First-principles data

## TiNbSi4 in F222
r2SCAN meta-GGA results
unit-cell volume (24 atoms): 342.8 Å³